Calculated properties

trigonal HfFeZn2 (space group P3m1) / DFT (r2SCAN) / conventional cell volume: 180.6 Å³ / number of formula units Z: 3
skutterudite-type NiSb3 / DFT (r2SCAN) / conventional cell volume (Z = 8): 775.4 Å³ / volume per atom: 24.23 Å³
L12-ordered CoPd3 / DFT (r2SCAN) / conventional cell volume: 56.96 Å³ / number of formula units Z: 1
trigonal CaBeSbH (space group P3m1) / TM / conventional cell volume (4 atoms): 67.08 Å³ / volume per atom: 16.77 Å³
rhombohedral SnGeSi8 (space group R3m) / DFT-PBEsol / conventional cell volume (hexagonal axes): 646.0 Å³ / number of formula units Z: 3
cubic Sc3TiN4 (space group Pm-3m) / PET-OMAD-S (machine-learned potential) / conventional cell volume (8 atoms): 84.57 Å³ / volume per atom: 10.57 Å³
hexagonal LiInC (space group P6_3/mmc) / DFT-PBEsol / conventional cell volume: 88.17 Å³ / number of formula units Z: 2
orthorhombic YNiGe3 (space group Cmmm) / PET-OMat-S (machine-learned potential) / conventional cell volume (Z = 4): 364.7 Å³
triclinic Cu2ZnSnO4 (space group P1) / hybrid DFT (HSE06) / conventional cell volume: 303.1 Å³ / number of atoms in the cell: 24
rhombohedral ordered Cd0.5Zn0.5Se0.5Te0.5 (space group R3m) / revPBE / conventional cell volume (hexagonal axes, 12 atoms): 373.1 Å³ / volume per atom: 31.09 Å³
triclinic CaAsP2 (space group P-1) / DFT (r2SCAN) / conventional cell volume: 170.2 Å³ / number of atoms in the cell: 8
NbOCl3 (space group P-421m) / r²SCAN+rVV10 / conventional cell volume: 455.8 Å³ / number of atoms in the cell: 20
orthorhombic Pb3LaSe4 (space group Cmmm) / MACE-MPA-0 (machine-learned potential) (remark: doubtful: it relaxed to a cell whose proportions differ from the given one's by over 8%) / conventional cell volume: 487.6 Å³ / number of formula units Z: 2
cubic NaBrO3 (space group P2_13) / RPBE / conventional cell volume: 351.8 Å³ / number of formula units Z: 4
BaAuIn2Si (space group Fmm2) / DFT-PBEsol / conventional cell volume: 489.2 Å³ / number of formula units Z: 4
PbSnSSe (space group R-3m) / DFT (r2SCAN) / conventional cell volume (hexagonal axes): 646.8 Å³ / number of formula units Z: 6
HfTi3NbN5 (space group R3m) / DFT-PBE / conventional cell volume (hexagonal axes, 30 atoms): 308.3 Å³ / volume per atom: 10.28 Å³
monoclinic TlPb2YBr8 (space group P2/m) / r²SCAN+rVV10 / conventional cell volume (12 atoms): 432.5 Å³
triclinic NbVF6 (space group P-1) / r²SCAN+U / conventional cell volume (8 atoms): 115.8 Å³
monoclinic Hg5ZnS2Te4 (space group Cm) / PET-OMat-S (machine-learned potential) / conventional cell volume (24 atoms): 769.5 Å³
hexagonal MoRuGe (space group P-6m2) / HSE12s / conventional cell volume (Z = 1): 42.42 Å³
trigonal Ag11Sb (space group P-3m1) / DFT (r2SCAN) / conventional cell volume: 215.6 Å³ / number of formula units Z: 1
cubic Pt(SeO3)2 (space group Pa-3) / DFT (r2SCAN) / conventional cell volume (36 atoms): 502.6 Å³
hexagonal Ni2Sn3 (space group P6_3/mmc) / DFT (r2SCAN) / conventional cell volume (10 atoms): 186.6 Å³ / volume per atom: 18.66 Å³